| Crystal | Space group | Method | Result |
|---|---|---|---|
| Ba2OF2 | Ibam | DFT (r2SCAN) | elastic constant (C11) 70.8 GPa; elastic constant (C12) 32.6 GPa; elastic constant (C13) 39.8 GPa; elastic constant (C22) 30.9 GPa; elastic constant (C23) 22.8 GPa; elastic constant (C33) 101 GPa |
| AgSn5Te6 | C2/m | r2SCAN+rVV10 | elastic constant (C46) 12.1 GPa |
| BaYON | Pca21 | DFT (r2SCAN) | elastic constant (C11) 114 GPa; elastic constant (C12) 85.9 GPa; elastic constant (C13) 68.3 GPa; elastic constant (C22) 108 GPa; elastic constant (C23) 63.5 GPa; elastic constant (C33) 64.5 GPa |
| LaAu2InAl | P4/nmm | DFT (r2SCAN) | elastic constant (C11) 136 GPa; elastic constant (C12) 59.0 GPa; elastic constant (C13) 83.8 GPa; elastic constant (C33) 124 GPa; elastic constant (C44) 37.2 GPa; elastic constant (C66) 30.1 GPa |
| Zr4O5N2 | P1 | DFT (r2SCAN) | elastic constant (C24) 1.7 GPa; elastic constant (C25) -2.5 GPa; elastic constant (C26) 27.8 GPa; elastic constant (C34) -5.9 GPa; elastic constant (C35) -0.1 GPa; elastic constant (C36) -28.2 GPa |
| MgPd4Ga3 | R3 | DFT (r2SCAN) | elastic constant (C15) -6.2 GPa |
| Ti2Bi3Sb | Fmm2 | DFT (r2SCAN) | elastic constant (C11) 126 GPa; elastic constant (C12) 45.3 GPa; elastic constant (C13) 45.1 GPa; elastic constant (C22) 151 GPa; elastic constant (C23) 39.6 GPa; elastic constant (C33) 146 GPa |
| BiIn2SbTe4 | P2/m | r2SCAN+rVV10 | elastic constant (C44) 43.5 GPa; elastic constant (C55) 42.9 GPa; elastic constant (C66) 28.1 GPa; elastic constant (C15) -21.4 GPa; elastic constant (C25) 21.6 GPa; elastic constant (C35) 0.2 GPa |
| trirutile Cr2TeO6 | - | r2SCAN+U | elastic constant (C11) 289 GPa; elastic constant (C12) 197 GPa; elastic constant (C13) 145 GPa; elastic constant (C33) 463 GPa; elastic constant (C44) 126 GPa; elastic constant (C66) 227 GPa |
| FeCoB | Pmma | DFT (r2SCAN) | elastic constant (C11) 432 GPa; elastic constant (C12) 178 GPa; elastic constant (C13) 145 GPa; elastic constant (C22) 367 GPa; elastic constant (C23) 179 GPa; elastic constant (C33) 456 GPa |
| CsPO2S | P-1 | r2SCAN+rVV10 | elastic constant (C11) 29.4 GPa; elastic constant (C12) 13.7 GPa; elastic constant (C13) 15.8 GPa; elastic constant (C22) 31.4 GPa; elastic constant (C23) 11.2 GPa; elastic constant (C33) 33.2 GPa |
| Zr3Ni3As4 | I-43d | DFT (r2SCAN) | elastic constant (C11) 260 GPa; elastic constant (C12) 94.3 GPa; elastic constant (C44) 70.3 GPa |
| InAl2SnS6 | C2/c | DFT (r2SCAN) | elastic constant (C44) 30.6 GPa; elastic constant (C55) 33.7 GPa; elastic constant (C66) 21.6 GPa; elastic constant (C15) 2.9 GPa; elastic constant (C25) 4.9 GPa; elastic constant (C35) -11.0 GPa |
| HfZrTiNi2Pd2As4 | Pm | DFT (r2SCAN) | elastic constant (C11) 204 GPa; elastic constant (C12) 105 GPa; elastic constant (C13) 90.7 GPa; elastic constant (C22) 218 GPa; elastic constant (C23) 108 GPa; elastic constant (C33) 253 GPa |
| Sc2RuAu | P4/mmm | DFT (r2SCAN) | elastic constant (C11) 220 GPa; elastic constant (C12) 83.5 GPa; elastic constant (C13) 106 GPa; elastic constant (C33) 161 GPa; elastic constant (C44) 54.2 GPa; elastic constant (C66) 44.2 GPa |
| Ba2Ta2O7 | Cmcm | DFT (r2SCAN) | elastic constant (C44) 35.7 GPa; elastic constant (C55) 115 GPa; elastic constant (C66) 62.9 GPa |